hybrid DFT (HSE06) run on triclinic SrCoC2O6 (P-1, #2), (011) surface, O-terminated, with O and C beneath, from the bulk band edges finished: valence band maximum below the vacuum level = 6.50 eV
r2SCAN+rVV10 run on chalcopyrite ZnSiP2 (I-42d, #122), (110) surface finished: valence band maximum below the vacuum level = 5.80 eV
DFT (r2SCAN) run on orthorhombic WO3 (Pbcm, #57), (001) surface, terminated by half a plane of O, with WO2 beneath, from the bulk band edges finished: valence band maximum below the vacuum level = 7.88 eV
hybrid DFT (HSE06) run on SrSn2Se3 (Immm), (101) surface, ending in SnSe over SrSe, from the bulk band edges finished: valence band maximum below the vacuum level = 4.21 eV
r2SCAN+rVV10 run on monoclinic PdSe2O5 (C2/c, #15), (100) surface, Se-terminated, with 2 O beneath, from the bulk band edges finished: valence band maximum below the vacuum level = 5.46 eV
DFT (r2SCAN) run on tetragonal Mg4TeSe2S (I-42m, #121), (102) surface finished: valence band maximum below the vacuum level = 6.15 eV
DFT (r2SCAN) run on monoclinic ZrSrSi2O7 (P2_1/c, #14), (30-2) surface, SrZrSiO4-terminated, with O beneath, from the bulk band edges finished: valence band maximum below the vacuum level = 6.76 eV
r2SCAN+U run on NaDyNiWO6 (P21), (100) surface, ending in O over O, O and Dy, from the bulk band edges (remark: 4f levels left out) finished: valence band maximum below the vacuum level = 6.47 eV
DFT (r2SCAN) run on monoclinic IrCuCa3O6 (C2/c, #15), (010) surface, Ca2O2-terminated, with Ca beneath, from the bulk band edges finished: valence band maximum below the vacuum level = 3.11 eV
DFT (r2SCAN) run on Ca2B6O11 (P21/c), (010) surface, ending in O over Ca, O and BO, from the bulk band edges finished: valence band maximum below the vacuum level = 6.82 eV
DFT (r2SCAN) run on Sc2In(AsO4)3 (Imma), (010) surface finished: valence band maximum below the vacuum level = 8.07 eV
hybrid DFT (HSE06) run on PbAt2, 2D form, two monolayers stacked with a 180° twist, astatine above astatine finished: valence band maximum below the vacuum level = 6.21 eV
DFT (r2SCAN) run on AgAuP3 (C2/m), (010) surface, ending in half a plane of Ag over 2 P, from the bulk band edges finished: valence band maximum below the vacuum level = 3.51 eV
hybrid DFT (HSE06) run on orthorhombic Sn2Ti3O10 (Cmm2, #35), (100) surface, terminated by 5 O, with Ti6Sn4O10 beneath, from the bulk band edges finished: valence band maximum below the vacuum level = 8.62 eV
DFT (r2SCAN) run on LaCrOS2 (Pnma), (001) surface finished: valence band maximum below the vacuum level = 4.85 eV
vdW-DF3-opt2 run on trigonal PbLi2F6 (P-31m, #162), (11-20) surface, d_slab = 10.1 Å finished: valence band maximum below the vacuum level = 8.04 eV
r2SCAN+U run on tetragonal CrBaF4 (I4/mcm, #140), (101) surface, F-terminated, with Cr beneath, from the bulk band edges finished: valence band maximum below the vacuum level = 5.30 eV
DFT (r2SCAN) run on Y2CS (P63/mmc), (10-10) surface finished: valence band maximum below the vacuum level = 4.12 eV
r2SCAN+rVV10 run on C28H22CuN8O6 (P-1), (010) surface, ending in half a plane of H over H, from the bulk band edges finished: valence band maximum below the vacuum level = 5.25 eV
r2SCAN+rVV10 run on ilmenite-type TiZnO3 (R-3, #148), (0001) surface finished: valence band maximum below the vacuum level = 6.62 eV
hybrid DFT (HSE06) run on tetragonal MoY2O6 (P4_2/mnm, #136), (001) surface, Y-terminated, with 2 O beneath, from the bulk band edges finished: valence band maximum below the vacuum level = 4.79 eV
DFT (PBEsol) run on SnTiZrS6, neutral tin monovacancy (V_Sn) in a sheet, periodic cell with 36 atoms finished: valence band maximum below the vacuum level = 6.30 eV
hybrid DFT (HSE06) run on La3Y13O24 (C2), (21-1) surface, ending in 2 O over O, from the bulk band edges finished: valence band maximum below the vacuum level = 6.48 eV
r2SCAN+U run on monoclinic VMnLa2O6 (P2_1/c, #14), (10-1) surface, O-terminated, with O and O beneath, from the bulk band edges finished: valence band maximum below the vacuum level = 4.11 eV